Calculated properties

the Boltzmann equation for a metal (on r2SCAN's electron-phonon coupling, with PBEsol's spin-orbit correction) run on Sc4Bi3Se (No. 166), spin-orbit: if heavy finished: intrinsic (phonon-limited) resistivity ρe-ph at T = 300 K (r²SCAN plus SOC correction, if any) = 63.23 μΩ-cm, minimum eigenvalue of the electron-phonon resistivity tensor ρe-ph at 300 K = 50.14 μΩ-cm, ratio of the resistivity along the least conductive direction to that along the most conductive = 2.64, r2SCAN electron mean free path at 300 K, including any spin-orbit correction = 5.4 nm, electron transport relaxation time τtr at 300 K (Drude model, r2SCAN, incl. any SOC correction) = 11.6 fs, line resistivity at 8 nm linewidth and 300 K (square cross-section, r2SCAN with any spin-orbit coupling correction) = 77.1 μΩ-cm